Computed values

Pb2HgS3 (Immm, orthorhombic) by r²SCAN -> formation energy from the elements -0.45 eV atom⁻¹
Ba4TiIr3O12 (R-3m, rhombohedral) by r²SCAN -> formation energy from the elements -2.24 eV atom⁻¹
In2Al2NSb3 (Pmm2, orthorhombic) by GGA-PBEsol -> formation energy from the elements -0.09 eV atom⁻¹
Al2InGa (P4/mmm, tetragonal) by rVV10 -> formation energy from the elements 0.15 eV atom⁻¹
SrZrGeO5 (C2/c) by r²SCAN -> formation energy from the elements -2.99 eV atom⁻¹
CuFe2SnC2O4F12 (C2/c, monoclinic) by r2SCAN+rVV10 -> formation energy from the elements -2.17 eV atom⁻¹
Mg4LaSi3 (P4/mmm, tetragonal) by mBEEF -> formation energy from the elements -0.35 eV atom⁻¹
silica (I-42d, tetragonal) by r²SCAN -> formation energy from the elements -3.02 eV atom⁻¹; vs measured: SiO2 (α quartz, P3121): formation enthalpy = -910 kJ/mol (298 K)